DFT results

HISS predicts that V6AlSn (Pm-3) (remark: other calculations of this phase find no net moment) has a total magnetic moment of 2.94 μB per formula unit.
r²SCAN+rVV10 predicts that Ca2PCl (R-3m) has a total magnetic moment of 0.00 μB per formula unit.
r2SCAN gives YRu2SiC (Cmcm) a total magnetic moment of 0.00 μB per formula unit.
r2SCAN predicts that ZnSiN2 (zinc silicon nitride) (P-4m2) has a total magnetic moment of 0.00 μB per formula unit.
AM05 gives manganese aluminum boride MAB phase (remark: other calculations of this phase find no net moment) a total magnetic moment of 0.68 μB per formula unit.
r²SCAN+rVV10 gives GaOBr (Pca21) a total magnetic moment of 0.00 μB per formula unit.
HSEsol predicts that BaPbSe2 (P21/c) has a total magnetic moment of 0.00 μB per formula unit.
PBEsol gives MnCo3Ni3 (P63/m) (remark: another spin order may be lower) a total magnetic moment of 9.13 μB per formula unit.
r2SCAN gives Cu3TaTe4 (copper tantalum telluride) (Pc) (remark: the magnetic order is undecided) a total magnetic moment of 0.00 μB per formula unit.
HSE06 predicts that BiSbO3 (R3m) has a total magnetic moment of 0.00 μB per formula unit.
r²SCAN+rVV10 gives beta′-arsenic telluride a total magnetic moment of 0.00 μB per formula unit.
r²SCAN+rVV10 gives TlPSe2S (Immm) a total magnetic moment of 0.00 μB per formula unit.
r²SCAN+U+rVV10 gives NiZrSnO6 (P21212) a total magnetic moment of 0.00 μB per formula unit.
r2SCAN gives BaRh2Zn (R3m) a total magnetic moment of 0.4 μB per formula unit.
r2SCAN gives MnP-type MoAs (Pnma) a total magnetic moment of 0.00 μB per formula unit.
r2SCAN predicts that KGeB6 (Cmce) has a total magnetic moment of 0.00 μB per formula unit.